[MACE-MPA-0 (machine-learned potential)] tetragonal Pt2Pd3 (I4/mmm, tetragonal): lowest optical phonon at the zone centre (negative if imaginary) = 65.73 cm⁻¹
[r²SCAN] LaNiBi2 (P4/nmm), on the lattice of LaPdBi2: lowest optical phonon at the zone centre (negative if imaginary) = -42.79 cm⁻¹
[rVV10] monoclinic SnPb3F4Br4 (Cm, monoclinic), -1.6% strain applied along the [010] axis: lowest optical phonon at the zone centre (negative if imaginary) = 27.82 cm⁻¹
[r²SCAN] monoclinic AgCNS, under an applied pressure of 16 GPa: lowest optical phonon at the zone centre (negative if imaginary) = 25.20 cm⁻¹, mean electronic relative permittivity = 6.145, long-wavelength refractive index (mean over directions) = 2.479
[PBEsol] trigonal CaScLi2Ga2 (P-3m1, trigonal), biaxially strained by +4.5% in the (0001) plane, cell otherwise fixed: lowest optical phonon at the zone centre (negative if imaginary) = 70.41 cm⁻¹
[AM05] cubic Ag2Sb (Fm-3m, cubic): lowest optical phonon at the zone centre (negative if imaginary) = 94.84 cm⁻¹
[HSE06] Cs3Ag2I (P4/mmm): lowest optical phonon at the zone centre (negative if imaginary) = 23.01 cm⁻¹
[SevenNet-l3i5 (machine-learned potential)] cubic Y2Pt6B (Fm-3m, cubic): lowest optical phonon at the zone centre (negative if imaginary) = 73.60 cm⁻¹
[Stillinger-Weber (force field)] orthorhombic HgZn2Te3 (Imm2, orthorhombic): lowest optical phonon at the zone centre (negative if imaginary) = 54.11 cm⁻¹
[r²SCAN] rock-salt ScN (Fm-3m, cubic), +3% strain applied along the [111] axis: lowest optical phonon at the zone centre (negative if imaginary) = 276.8 cm⁻¹
[MACE-MPA-0 (machine-learned potential)] monoclinic AgInSe2O8 (C2/m, monoclinic): lowest optical phonon at the zone centre (negative if imaginary) = 25.63 cm⁻¹
[r²SCAN] SrCaSe4 (P2/c): lowest optical phonon at the zone centre (negative if imaginary) = 27.24 cm⁻¹